Simulation summary

## Cd3Mg2Se4Te (space group Imm2)
DFT-HSE06 results
mean electron effective mass: 0.15 m_e

## La2Fe2O3S2 (space group I4/mmm)
DFT-r2SCAN results
bulk modulus: 94 GPa

## Cs4SrPb3F12 (space group Im-3m)
r²SCAN+SOC results
valence spin splitting: 0.00 meV
valence spin splitting coefficient α: 0.00 eV Å
conduction spin splitting: 0.00 meV
conduction spin splitting coefficient α: 0.00 eV Å

## As3PTe6 (space group Pm)
rVV10 results
lowest optical phonon at the zone centre (negative if imaginary): 43.98 cm⁻¹